monoclinic Cs2RbOsO4 in C2 by DFT (r2SCAN) -> volume of the unit cell 357.0 Å³, number of formula units Z 2
hexagonal SiC in P-6m2 by DFT (PBEsol) -> volume of the unit cell (8 atoms) 85.20 Å³, volume per atom 10.65 Å³
TaCuAl in Imma by DFT (r2SCAN) -> volume of the unit cell (Z = 4) 171.8 Å³
monoclinic SnPbPCl in P2/m by PET-OMAD-S (machine-learned potential) -> volume of the unit cell (8 atoms) 208.8 Å³
LaPd2Be3 in P6/mmm by DFT (r2SCAN) -> volume of the unit cell 91.92 Å³, number of atoms in the cell 6, volume per atom 15.32 Å³
CaAgAs in P-62m by DFT (PBEsol) -> volume of the unit cell 185.7 Å³, number of atoms in the cell 9
B20 NiSi in P2_13 by PET-MAD-S 1.6 (machine-learned potential) -> volume of the unit cell 89.35 Å³, number of atoms in the cell 8
cubic Sn3As4 in P-43m by DFT (PBEsol) -> volume of the unit cell (Z = 1) 189.2 Å³
Be4(BO4)(PO4) in I-4 by DFT (r2SCAN) -> volume of the unit cell 210.3 Å³, number of atoms in the cell 28, volume per atom 7.510 Å³
trigonal VMoSiC3 in P3m1 by mBEEF -> volume of the unit cell (Z = 1) 68.53 Å³
cubic NaAu in P2_13 by DFT (r2SCAN) -> volume of the unit cell (Z = 4) 170.6 Å³
orthorhombic Hf2MnN in Cmcm by hybrid DFT (HSE06) -> volume of the unit cell (16 atoms) 252.3 Å³
orthorhombic TaCr2N in Cmmm by MS1 -> volume of the unit cell (8 atoms) 91.83 Å³
tetragonal La2Ru in I4/mmm by r²SCAN+rVV10 -> volume of the unit cell 174.9 Å³, number of formula units Z 2, volume per atom 29.15 Å³
monoclinic ordered LuTa0.5Nb0.5Se4 in P2 by hybrid DFT (HSE06) -> volume of the unit cell 293.1 Å³, number of atoms in the cell 12
μ-Nb6Co7 in R-3m by DFT (PBEsol) -> volume of the unit cell (hexagonal axes, 39 atoms) 514.1 Å³, volume per atom 13.18 Å³
tetragonal LaPdRuSn2 in I-4m2 by DFT (PBEsol) -> volume of the unit cell 218.5 Å³, number of formula units Z 2, volume per atom 21.85 Å³
cubic La2BeNiO6 in Fm-3m by DFT (r2SCAN) -> volume of the unit cell (Z = 4) 416.4 Å³
tetragonal NbRh2Zn in I4/mmm by DFT (PBEsol) -> volume of the unit cell (Z = 2) 114.6 Å³
orthorhombic Mn3Ir in Cmcm by DFT (r2SCAN) -> volume of the unit cell 449.3 Å³, number of atoms in the cell 32, volume per atom 14.04 Å³
A15 Nb3Ga by DFT (r2SCAN) -> volume of the unit cell 137.4 Å³, number of atoms in the cell 8
trigonal HgSiCS in P3m1 by RPBE -> volume of the unit cell (Z = 1) 66.65 Å³, volume per atom 16.66 Å³
rhombohedral SnGeSc2S5 in R3m by vdW-DF3-opt1 -> volume of the unit cell (hexagonal axes) 583.2 Å³, number of atoms in the cell 27
beta-K2SO4-type Ba2SiO4 by rigid-ion Morse (force field) -> volume of the unit cell 462.2 Å³, number of atoms in the cell 28, volume per atom 16.51 Å³